DFT results

[GW (G0W0@r²SCAN)] Cu2InGaTe2Se2 (C2): quasiparticle weight at valence top = 0.69, quasiparticle weight at conduction bottom = 0.74